Calculated properties

According to VASP (PBEsol with hybrid band edges), SnSe with dopant densities of 10^18.63 cm⁻³ for Na and 10^19.4 cm⁻³ for Pb after growth at 290 °C with anion share 1 (remark: an upper limit) has a log10 of the compensating charge concentration in cm⁻³ of 12.
At the DFT code (r2SCAN) level, a solid solution of 45 mol% ZnTe in MgTe, Li-doped at a level of 10^17.35 cm⁻³, after growth at 1000 °C with anion share 1 shows a log10 of the compensating charge concentration in cm⁻³ of 15.46 and a μ − μ_sat of -1.14 eV.
According to VASP (PBEsol with hybrid band edges), Na-doped SnS (10^18.8 cm⁻³) grown at 350 °C with an anion share of 1 (remark: an upper limit) has a log10 of the compensating charge concentration in cm⁻³ of 12.
According to our DFT code (r2SCAN), WS2 with 10% MoS2, doped with 10^20.55 cm⁻³ Nb, grown at 1100 °C with anion share 0.85 and 10^−2 bar of hydrogen, annealed at 500 °C (remark: hydrogen from H2 or its compound with the anion, whichever gives it the lower chemical potential; an upper limit) has a log10 of the compensating charge concentration in cm⁻³ of 12.